Simulation summary

| Formula | Symmetry | Functional | Fe 3d orbital occupancy per atom | Normalized first moment of the occupied Fe 3d projected density of states about E_F [eV] | Cr 3d orbital occupancy per atom | Normalized first moment of the occupied Cr 3d projected density of states about E_F [eV] | Se 4p orbital occupancy per atom | Normalized first moment of the occupied Se 4p projected density of states about E_F [eV] |
|---|---|---|---|---|---|---|---|---|
| FeCrSe₄ | C2/m, No. 12 | r2SCAN+rVV10 | 6.4 | -3.49 | 4.8 | -2.25 | 4.4 | -3.15 |